First-principles data

the 3C-SiC(111) Si face with a mixed CN/Br (2:1) termination at a strain of −2.3% was studied in DFT-PBEsol, where its grafting energy equals 0.187 eV per site.